Calculated properties

- GaInO3 [R32]: DFT (PBEsol) unit cell volume (hexagonal axes) 336.5 Å³, number of formula units Z 6
- Na2NiO3 [C2/m]: DFT (PBEsol) unit cell volume 241.8 Å³, number of formula units Z 4
- CIrLaSi [P4/nmm]: DFT (PBEsol) unit cell volume (Z = 2) 135.5 Å³
- NiHfF7 [P21]: r2SCAN+rVV10 unit cell volume (Z = 2) 210.8 Å³
- V4AgCuC2 [P-6m2]: DFT (PBEsol) unit cell volume (8 atoms) 93.31 Å³, volume per atom 11.66 Å³
- C5Ta2Zr3 [C2/m]: DFT (r2SCAN) unit cell volume (20 atoms) 243.6 Å³, volume per atom 12.18 Å³
- Pb2FeI6 [Fm-3m]: PET-MAD-S 1.6 (machine-learned potential) unit cell volume (Z = 4) 1223 Å³, volume per atom 33.98 Å³
- stannite Ag2S4SnZn: r2SCAN+rVV10 unit cell volume 361.1 Å³, number of atoms in the cell 16
- PtW8 [I4/mmm]: GFN1-xTB (tight binding) unit cell volume (Z = 2) 311.2 Å³, volume per atom 17.29 Å³
- Nb4Rh4Bi3Sb [P-43m]: DFT (PBEsol) unit cell volume (12 atoms) 242.5 Å³
- Bi2CuInO6 [P1]: r2SCAN+rVV10 unit cell volume 262.2 Å³, number of formula units Z 2
- ReS4W [P-6m2]: PBE+D3(BJ) unit cell volume (Z = 1) 102.7 Å³
- ordered AlSe0.5S0.5 [Cm]: PET-OMat-S+D3(BJ) (machine-learned potential) unit cell volume 187.4 Å³, number of atoms in the cell 8, volume per atom 23.42 Å³
- As3I5In2Zn4 [Pmm2]: r2SCAN+rVV10 unit cell volume 430.6 Å³, number of formula units Z 1
- ilmenite-type CuO3V [R-3]: DFT (r2SCAN) unit cell volume (hexagonal axes) 295.8 Å³, number of atoms in the cell 30
- Nb2C [Pnma]: r2SCAN+rVV10 unit cell volume (Z = 4) 167.9 Å³
- BeGeN2 [P-3m1]: r2SCAN+rVV10 unit cell volume 77.12 Å³, number of atoms in the cell 8, volume per atom 9.640 Å³
- CsCdPdF5 [Imma]: DFT (r2SCAN) unit cell volume (Z = 4) 571.8 Å³, volume per atom 17.87 Å³
- Cu3NbS2Se2 [Cmm2]: DFT (r2SCAN) unit cell volume (Z = 2) 346.1 Å³
- AuLa2LiO2Se2 [P-4m2]: r2SCAN+D3(BJ)-ATM unit cell volume 152.8 Å³, number of atoms in the cell 8
- Br6Cs2Th [P-3m1]: r2SCAN+D4 unit cell volume 348.5 Å³, number of formula units Z 1
- Pt: GFN1-xTB (tight binding) unit cell volume 69.10 Å³, number of atoms in the cell 4, volume per atom 17.27 Å³
- CaO3Zr [R-3c]: hybrid DFT (HSE06) unit cell volume (hexagonal axes, Z = 6) 394.0 Å³, volume per atom 13.13 Å³
- CP3Te4Y8 [R-3m]: r2SCAN+rVV10 unit cell volume (hexagonal axes, Z = 3) 1193 Å³